Calculated properties

Ba2Ta6O15(SeO3)2 (C2/m, #12) by r2SCAN => computed least direct gap with spin-orbit coupling 3.43 eV
lithium hexafluorostannate (P-31m, #162) by r2SCAN => computed least direct gap with spin-orbit coupling 6.37 eV
Nb3SIBr6 (P3m1, #156) by r2SCAN+rVV10 => computed least direct gap with spin-orbit coupling 0.93 eV
Ga4Sb3As (I-42m) by r2SCAN+rVV10 => computed least direct gap with spin-orbit coupling 0.32 eV; vs experimental value: GaAs0.25Sb0.75 (alloy, F-43m): band gap = 0.68 eV (polycrystal, 300 K, optical)
CsAcTe4 (P4/nbm) by r2SCAN+rVV10 => computed least direct gap with spin-orbit coupling 1.31 eV
Na2MgTe2 (Ibam, #72) by r2SCAN+rVV10 => computed least direct gap with spin-orbit coupling 2.58 eV
K4RaU3O12 (R-3m, #166) by r2SCAN => computed least direct gap with spin-orbit coupling 1.83 eV
CaSn3Br8 (R-3m, #166) by r2SCAN+rVV10 => computed least direct gap with spin-orbit coupling 2.60 eV
LaBTeO5 (Pbca, #61) by r2SCAN => computed least direct gap with spin-orbit coupling 4.34 eV